DFT results

| Formula | Symmetry | Method | Remark | Result |
|---|---|---|---|---|
| Mn3Ni3AsP2 | P-62m | PBE | not the ground state | volume of the conventional unit cell (Z = 1) 108.6 Å³ |
| Al5RhCa | P4/mmm | HSE06 | - | volume of the conventional unit cell (7 atoms) 126.7 Å³ |
| SnGaAu3 | P21/m | PET-MAD-S 1.6 (machine-learned potential) | doubtful: it relaxed to a cell whose proportions differ from the given one's by over 8% | volume of the conventional unit cell (10 atoms) 202.1 Å³ |
| Zn2Mg3S2Te3 | Imm2 | PET-MAD-S 1.6 (machine-learned potential) | - | volume of the conventional unit cell (20 atoms) 542.4 Å³ |
| Lu2BaF8 | C2/m | r²SCAN | - | volume of the conventional unit cell 296.8 Å³; number of formula units Z 2; volume per atom 13.49 Å³ |
| tantalum diselenide | Pnnm | PBE | - | volume of the conventional unit cell (Z = 2) 135.7 Å³; volume per atom 22.62 Å³ |
| MgZrPt | Pnma | r²SCAN | - | volume of the conventional unit cell (12 atoms) 229.3 Å³ |
| Pt4Co2Fe3 | C2/m | EAM (force field) | - | volume of the conventional unit cell 226.4 Å³; number of atoms in the cell 18 |
| MoInPbKO6 | R3 | r²SCAN | - | volume of the conventional unit cell (hexagonal axes) 399.0 Å³; number of formula units Z 3; volume per atom 13.30 Å³ |
| PdSc3Se | Cmcm | r²SCAN | - | volume of the conventional unit cell 425.6 Å³; number of atoms in the cell 20 |
| CrPS2 | C2/m | PBEsol | doubtful: it relaxed to a cell whose proportions differ from the given one's by over 8% | volume of the conventional unit cell (Z = 2) 138.4 Å³; volume per atom 17.30 Å³ |
| Ta2C3 | I-43d | r²SCAN | - | volume of the conventional unit cell (40 atoms) 405.2 Å³ |
| CoAlPb | Pnma | PBEsol | - | volume of the conventional unit cell 207.1 Å³; number of atoms in the cell 12 |
| Zn2GaPN4 | I-4 | r2SCAN+rVV10 | - | volume of the conventional unit cell 168.3 Å³; number of formula units Z 2 |
| Al3Cu2PdZrSc2 | Amm2 | r²SCAN | - | volume of the conventional unit cell 305.6 Å³; number of atoms in the cell 18; volume per atom 16.98 Å³ |
| ZnPt2Si | P21/m | PBEsol | - | volume of the conventional unit cell 123.1 Å³; number of formula units Z 2 |
| Ga2Zn2O5 | Pmc21 | r²SCAN | - | volume of the conventional unit cell (Z = 4) 389.2 Å³; volume per atom 10.81 Å³ |
| Bi4GaIn3 | I-42m | PET-OMat-S (machine-learned potential) | - | volume of the conventional unit cell 487.9 Å³; number of formula units Z 2 |
| Pt7Ag | R-3m | SevenNet-l3i5 (machine-learned potential) | - | volume of the conventional unit cell (hexagonal axes, 24 atoms) 381.4 Å³ |
| BiCa2Sb2 | Immm | HSE06 | - | volume of the conventional unit cell 304.1 Å³; number of atoms in the cell 10 |
| K6H4ClF | C2/m | r2SCAN+D3(BJ) | - | volume of the conventional unit cell (24 atoms) 548.0 Å³ |
| CsRbSnI6 | F-43m | PET-OMAD-S (machine-learned potential) | - | volume of the conventional unit cell 1518 Å³; number of formula units Z 4 |
| NaKSi8 | P3m1 | r2SCAN+rVV10 | - | volume of the conventional unit cell (10 atoms) 239.5 Å³ |
| AgRhS2 | P21/m | r²SCAN | - | volume of the conventional unit cell (Z = 2) 154.6 Å³; volume per atom 19.33 Å³ |